Simulation summary

With GGA-PBEsol, we obtain for rock-salt cesium bromide (space group Fm-3m) a volume of the conventional unit cell of 373.3 Å³ and a number of formula units Z of 4.

With PET-OMAD-S (machine-learned potential), we obtain for ordered Si₀.₅Ge₀.₅ (space group P-3m1) a volume of the conventional unit cell (12 atoms) of 254.5 Å³ and a volume per atom of 21.21 Å³.

Calculations on Ti4C2SnPb (space group P2/m) with MS0 yield a volume of the conventional unit cell (8 atoms) of 122.5 Å³.

With optPBE-vdW, we obtain for Pb₃PtBa (space group I4mm) a volume of the conventional unit cell of 312.5 Å³, a number of atoms in the cell of 10 and a volume per atom of 31.25 Å³.

With GGA-PBEsol, we obtain for MgTi3C (space group Pm-3m) a volume of the conventional unit cell (Z = 1) of 75.01 Å³ and a volume per atom of 15.00 Å³.

Calculations on CaSb (space group P6₃/mmc) with TPSSh yield a volume of the conventional unit cell of 130.9 Å³, a number of atoms in the cell of 4 and a volume per atom of 32.73 Å³.

Calculations on Y2Mn2FeCoGe4 (space group C222) with r²SCAN yield a volume of the conventional unit cell (20 atoms) of 342.3 Å³.

With r²SCAN+D4, we obtain for MoSeS (space group P3m1) a volume of the conventional unit cell (Z = 4) of 233.5 Å³.

With MACE-MPA-0 (machine-learned potential), we obtain for AgMnF₆ (space group R-3) a volume of the conventional unit cell (hexagonal axes) of 346.4 Å³ and a number of atoms in the cell of 24.

Calculations on Li2CdGeS4 (space group Pmn21) with B3LYP yield a volume of the conventional unit cell (Z = 2) of 354.7 Å³.

Calculations on Ru₂YP₂ (space group P4/nmm) with PET-OMat-S (machine-learned potential) yield a volume of the conventional unit cell of 160.2 Å³ and a number of formula units Z of 2.

Calculations on ferric chloride (space group R-3) with GGA-PBE yield a volume of the conventional unit cell (hexagonal axes) of 665.0 Å³ and a number of atoms in the cell of 24.

With r²SCAN-L, we obtain for AlZrNi₂ (space group Fm-3m) a volume of the conventional unit cell (16 atoms) of 227.4 Å³ and a volume per atom of 14.21 Å³.

Calculations on bismuth(III) oxide (space group R-3c) with GGA-PBEsol yield a volume of the conventional unit cell (hexagonal axes) of 477.0 Å³ and a number of formula units Z of 6.

Calculations on AlGaSb₂ (space group R3m) with LDA yield a volume of the conventional unit cell (hexagonal axes) of 337.2 Å³ and a number of formula units Z of 3.

With r²SCAN, we obtain for Ruddlesden–Popper Ti₂Sr₃O₇ a volume of the conventional unit cell (24 atoms) of 309.8 Å³.